{"compound": "10H-zinc(II) sulfide", "system": "interstitial H", "method": "r²SCAN with HSE06 band edges", "transition level above valence band (+1/-1) [eV]": 2.14, "transition level below conduction band (+1/-1) [eV]": 1.24}
{"compound": "wurtzite InSb", "space_group": "P63mc", "system": "Ni on In's site, in the growth that favours it most", "method": "r²SCAN+rVV10 with HSE06 band edges", "remark": "further charges may be stable", "formation energy with Fermi level at valence band top (charge +1) [eV]": 2.14, "formation energy with Fermi level at valence band top (charge 0) [eV]": 1.82, "formation energy with Fermi level at valence band top (charge -1) [eV]": 1.89, "formation energy with Fermi level at valence band top (charge -2) [eV]": 2.51, "formation energy with Fermi level at valence band top (charge -3) [eV]": 3.58}
{"compound": "cubic Mg-Pd-Ag-Al compound MgPdAgAl", "space_group": "F-43m", "method": "DFT (r2SCAN)", "interband ε2 (0.5 eV)": 29, "interband ε2 (0.75 eV)": 7.2, "interband ε2 (1 eV)": 2.8, "interband ε2 (1.25 eV)": 1.4, "interband ε2 (1.5 eV)": 0.95, "interband ε2 (2 eV)": 1.4}
{"compound": "trigonal magnesium plutonium sulfide MgPuS2", "space_group": "P-3m1", "method": "DFT (r2SCAN)", "spin polarisation of current [%]": 90}
{"compound": "Ba3Dy2O5Cl2", "space_group": "I4/mmm", "method": "DFT (r2SCAN)", "bulk over shear modulus": 2.11, "longitudinal sound speed [km/s]": 4.44, "transverse sound speed [km/s]": 2.39, "mean sound speed [km/s]": 2.67, "Debye temperature [K]": 292, "minimum lattice thermal conductivity [W/(m K)]": 0.69}
{"compound": "orthorhombic Sc-Hf-Bi compound Sc3HfBi4", "space_group": "Cmmm", "method": "r²SCAN+rVV10", "resistivity times mean free path along worst axis [×10⁻¹⁶ Ω m²]": 25.4}
{"compound": "rhombohedral magnesium lead tin sulfide MgPb2Sn2S5", "space_group": "R3m", "system": "As at the S position (site 3 of 5), 1/15 substitution", "method": "DFT (PBEsol)", "density of states within about 0.4 eV of the Fermi level [states/eV per atom]": 0.219}
{"compound": "monoclinic Hf-Nb-Zn compound Hf2NbZn2", "space_group": "C2/m", "method": "DFT (r2SCAN)", "unscreened plasma energy of free electrons [eV]": 3.39, "least unscreened plasma energy over polarisations [eV]": 2.77, "lowest plasmon [eV]": 17.39, "plasmonic quality −ε1/ε2 at 633 nm": 0.05, "sunlight absorbed by an opaque piece [%]": 40, "daylight through a 10 nm film [%]": 22}
{"compound": "R-3m KTbS2(0001) on Fm-3m ZrO2(111)", "method": "r²SCAN+rVV10 with HSE06 band edges", "remark": "4f levels left out", "valence offset (film less substrate) [eV]": 4.41, "conduction offset (film less substrate) [eV]": 2.55}
{"compound": "rhombohedral S (sulphur)", "space_group": "R-3", "method": "DFT (r2SCAN)", "electronic permittivity by r2SCAN": 5.23}
{"compound": "Mg2InTaN4", "space_group": "I-42m", "method": "DFT (r2SCAN)", "remark": "signs depend on the cell's orientation", "piezoelectric strain coefficient (d14) [pC/N]": -3.9, "piezoelectric strain coefficient (d36) [pC/N]": -4.8}
{"compound": "FeTiSn(PO4)3", "space_group": "R3c", "method": "r²SCAN+U", "largest atomic moment [μB]": 3.98, "magnetisation [T]": 0.00, "lead of parallel spins over the best other order [meV per magnetic atom]": -17.1}
{"compound": "hexagonal Sr-Co-In compound SrCo2In9", "space_group": "P6/mmm", "method": "DFT (r2SCAN)", "quadrupole coupling size (Co) [MHz]": 16.2, "highest NQR line (Co) [MHz]": 3.48}
{"compound": "monoclinic Fe-Ni-Cu compound FeNi4Cu2", "space_group": "C2/m", "method": "r²SCAN + SOC", "spin magnetisation [T]": 0.81}
{"compound": "trigonal Ni5As4Te2", "space_group": "P-3m1", "method": "DFT (r2SCAN)", "net moment [μB per atom]": 0.00}
{"compound": "orthorhombic Nb-W-Mo compound Nb5WMo6", "space_group": "Immm", "method": "DFT (r2SCAN)", "reflectance (450 nm) [%]": 58, "reflectance (550 nm) [%]": 53, "reflectance (633 nm) [%]": 57, "reflectance (650 nm) [%]": 59}